Within r²SCAN, Ca₂Na₄SiP₄ (space group Cc) is found to have an electric field gradient (EFG) V_zz at silicon nuclei of -0.98 ×10²¹ V/m² and an asymmetry parameter η of the Si EFG tensor of 0.78.

Pd₆La₂SbP (space group Pmmn) was studied in r²SCAN, where its 5s-projected electron count per Sb site in the occupied bands equals 1.5, its mean energy of the filled antimony 5s states measured from the Fermi level equals -10.51 eV, its 5p-projected electron count per Sb site in the occupied bands equals 3.6, its mean energy of the filled antimony 5p states measured from the Fermi level equals -3.65 eV, its 3p-projected electron count per P site in the occupied bands equals 3.6 and its mean energy of the filled phosphorus 3p states measured from the Fermi level equals -4.70 eV.